DFT results

* CsCl-type MnV: DFT-r2SCAN unit cell volume (2 atoms) 26.34 Å³
* LuScO3 [P3m1]: DFT-PBEsol unit cell volume 58.77 Å³, number of formula units Z 1
* Zr2CSi [#59]: DFT-PBE unit cell volume 129.6 Å³, number of formula units Z 2
* CoIrVGe [#99]: TM volume of the unit cell (Z = 1) 51.88 Å³
* Al6NbTa [#12]: DFT (LDA) cell volume 244.4 Å³, number of formula units Z 2, volume per atom 15.27 Å³
* tetragonal Al3Zr: PET-OMAD-S (machine-learned potential) volume of the unit cell (Z = 4) 272.7 Å³
* LuSi2 [#141]: DFT-PBE cell volume (24 atoms) 445.4 Å³
* Mg6S4TeSe [#143]: DFT-PBEsol unit cell volume 295.7 Å³, number of formula units Z 1